DFT results

Q: What does r²SCAN give for Ca2PN3 (space group Cmce)?
A: The bulk elastic modulus is 130 GPa.

Task: estimate the r²SCAN result for Sc6Rh8Ir8Ge7 (space group Fm-3m).
Answer: bulk elastic modulus 205 GPa

Task: estimate the r2SCAN+rVV10 result for InF (space group P4/nmm).
Answer: bulk elastic modulus 20 GPa

Q: What does r2SCAN+rVV10 give for C12H18Cl2N2O2 (space group P-1)?
A: The bulk elastic modulus is 14 GPa.

Task: estimate the r²SCAN result for Al$_3$Cu$_2$FeSc$_2$Zr (space group Amm2, #38).
Answer: bulk elastic modulus 107 GPa

Task: estimate the LDA result for cubic cadmium fluoride.
Answer: bulk elastic modulus 129 GPa
Measurements on CdF2 (Fm-3m) find a bulk modulus of 100.56 GPa (fluorite, 295 K, isothermal, ultrasonic pulse).

Q: What does r²SCAN give for AgAu$_2$BaGa (space group I$\bar{4}$m2, #119)?
A: The bulk elastic modulus is 66 GPa.

Q: What does r²SCAN give for FeIr$_3$ (space group Pmmm, #47)?
A: The bulk elastic modulus is 306 GPa.